Calculated properties

- Cs2Se2O5 (Cm): r2SCAN+rVV10 dE_g/dP -45.2 meV/GPa, computed band-gap deformation potential dE_g/d ln V 1.03 eV, computed change in the smallest direct energy gap per unit volumetric strain -0.28 eV, bulk modulus of elasticity 22.8 GPa
- Sr2OIF (Cmme): r2SCAN+rVV10 dE_g/dP 26.4 meV/GPa, computed band-gap deformation potential dE_g/d ln V -0.83 eV, computed change in the smallest direct energy gap per unit volumetric strain -0.86 eV, bulk modulus of elasticity 31.4 GPa
- GeSbTe (Pnna): r2SCAN+rVV10 dE_g/dP -291 meV/GPa, computed band-gap deformation potential dE_g/d ln V 6.27 eV, computed change in the smallest direct energy gap per unit volumetric strain 3.56 eV, bulk modulus of elasticity 21.5 GPa
- Zn4TeSe2S (I-42m): r²SCAN dE_g/dP 65.6 meV/GPa, computed band-gap deformation potential dE_g/d ln V -4.17 eV, computed change in the smallest direct energy gap per unit volumetric strain -4.17 eV, bulk modulus of elasticity 63.5 GPa